- amorphous La60Si35Y5 oxide: HSE (remark: a learned potential made the glass) calculated bandgap with tail states 5.436 eV
- non-crystalline Si₀.₈₂Y₀.₁₈O₁.₅₁N₀.₂₆₇: r²SCAN (remark: a learned potential made the glass) calculated bandgap with tail states 3.961 eV
- non-crystalline 63.9SiO₂·24.5La₂O₃·11.6Y₂O₃: HSE (remark: a learned potential made the glass) calculated bandgap with tail states 5.676 eV
- non-crystalline 67.5SiO₂·21.2Ta₂O₅·11.3Al₂O₃: HSE (remark: a learned potential made the glass) calculated bandgap with tail states 5.005 eV
- non-crystalline 58.7SiO₂·19.8Ta₂O₅·15.6MgO·6TiO₂: HSE (remark: a learned potential made the glass) calculated bandgap with tail states 4.713 eV
- non-crystalline Si₀.₆Al₀.₃₄Y₀.₀₆O₁.₀₃₅N₀.₅₁: HSE (remark: a learned potential made the glass) calculated bandgap with tail states 4.661 eV